{"formula": "monoclinic AlScIn2N4", "sg": "C2/m, #12", "xc": "r²SCAN", "average nearest-neighbor distance at the 6-coordinate Al site [Å]": 2.138}